## hexagonal AlN (10-10)/cubic Ag2O (100) interface
r2SCAN+rVV10 results
shortest film–substrate distance: 1.80 Å
interface dipole: 1.07 eV

## cubic Pt (111)/rhombohedral PrAlO3 (0001) interface
r2SCAN+rVV10 results
shortest film–substrate distance: 2.09 Å
interface dipole: 1.34 eV

## P-31m SrSb2O6(10-11) on P3221 SiO2(10-10)
r2SCAN+rVV10 results
shortest film–substrate distance: 1.65 Å
interface dipole: -1.87 eV

## hexagonal Ru (0001)/tetragonal MgTa2O6 (101) interface
r2SCAN+rVV10 results
shortest film–substrate distance: 2.06 Å
interface dipole: 0.83 eV

## cubic PdAs2 (111)/trigonal SrZn2As2 (0001) interface
r2SCAN+rVV10 results
shortest film–substrate distance: 2.44 Å
interface dipole: 0.28 eV

## orthorhombic CuTe (001)/HfO2 (001) (Pbca) interface
r2SCAN+rVV10 results
shortest film–substrate distance: 3.17 Å
interface dipole: -0.41 eV

## cubic Au (111)/cubic Na2S (111) interface
r2SCAN+rVV10 results
shortest film–substrate distance: 2.70 Å
interface dipole: 2.26 eV